La<sub>4</sub>Sn<sub>2</sub>N in P2<sub>1</sub>/m by DFT-r2SCAN → states at Fermi level with spin-orbit coupling 0.21 per eV per atom
NiPd<sub>2</sub>Te<sub>6</sub> in C2/m by r2SCAN+rVV10 → states at Fermi level with spin-orbit coupling 0.49 per eV per atom
NiIrSn<sub>2</sub> in Pmma by DFT-r2SCAN → states at Fermi level with spin-orbit coupling 0.51 per eV per atom
Zr<sub>3</sub>Ta in Pmmn by DFT-r2SCAN → states at Fermi level with spin-orbit coupling 0.88 per eV per atom, cohesive energy with spin-orbit coupling 5.95 eV/atom
Ag<sub>3</sub>Sn<sub>4</sub>Se<sub>8</sub> in C2/m by r2SCAN+rVV10 → states at Fermi level with spin-orbit coupling 0.34 per eV per atom
MgPtAu<sub>2</sub> in I-4m2 by DFT-r2SCAN → states at Fermi level with spin-orbit coupling 0.24 per eV per atom
CuAu4Al in Cmmm by DFT-r2SCAN → states at Fermi level with spin-orbit coupling 0.31 per eV per atom
Ag<sub>4</sub>MnTe<sub>4</sub> in I-42m by r2SCAN+rVV10 → states at Fermi level with spin-orbit coupling 0.51 per eV per atom
MnRhSn in P63/mmc by DFT-r2SCAN → states at Fermi level with spin-orbit coupling 0.37 per eV per atom
CaMgAu4Sn2 in R-3m by DFT-r2SCAN → states at Fermi level with spin-orbit coupling 0.31 per eV per atom
HfNb<sub>2</sub>C<sub>3</sub> in P-3m1 by DFT-r2SCAN → states at Fermi level with spin-orbit coupling 0.26 per eV per atom, cohesive energy with spin-orbit coupling 7.73 eV/atom
Y<sub>2</sub>ScTe<sub>3</sub> in Immm by r2SCAN+rVV10 → states at Fermi level with spin-orbit coupling 0.60 per eV per atom
Mn<sub>4</sub>Co<sub>3</sub>Pt in Pmmm by DFT-r2SCAN → states at Fermi level with spin-orbit coupling 0.74 per eV per atom, cohesive energy with spin-orbit coupling 4.24 eV/atom
Ca<sub>4</sub>PdPt<sub>3</sub> in P4/mmm by DFT-r2SCAN → states at Fermi level with spin-orbit coupling 0.23 per eV per atom
CaY4Bi5 in Immm by r2SCAN+rVV10 → states at Fermi level with spin-orbit coupling 0.22 per eV per atom
Sc<sub>4</sub>Ir<sub>3</sub>Pd in P4/mmm by DFT-r2SCAN → states at Fermi level with spin-orbit coupling 0.41 per eV per atom
ErCuSb<sub>2</sub> in P4/nmm by DFT-r2SCAN → states at Fermi level with spin-orbit coupling 0.31 per eV per atom
AuCu3-type GdSn<sub>3</sub> by DFT-r2SCAN → states at Fermi level with spin-orbit coupling 0.60 per eV per atom
Ba<sub>6</sub>PtAu in P-31c by DFT-r2SCAN → states at Fermi level with spin-orbit coupling 0.70 per eV per atom
Ta<sub>5</sub>B<sub>6</sub> in Cmmm by DFT-r2SCAN → states at Fermi level with spin-orbit coupling 0.23 per eV per atom, cohesive energy with spin-orbit coupling 7.64 eV/atom
Fr<sub>2</sub>SbBr<sub>6</sub> in Fm-3m by r2SCAN+rVV10 → states at Fermi level with spin-orbit coupling 0.42 per eV per atom
AgAu<sub>2</sub>SiTe<sub>4</sub> in I-42m by r2SCAN+rVV10 → states at Fermi level with spin-orbit coupling 0.58 per eV per atom
Ca2Ir2Zn3 in C2/m by DFT-r2SCAN → states at Fermi level with spin-orbit coupling 0.45 per eV per atom, cohesive energy with spin-orbit coupling 3.47 eV/atom
Y<sub>6</sub>Bi<sub>3</sub>SbAs<sub>2</sub> in C2/m by r2SCAN+rVV10 → states at Fermi level with spin-orbit coupling 0.15 per eV per atom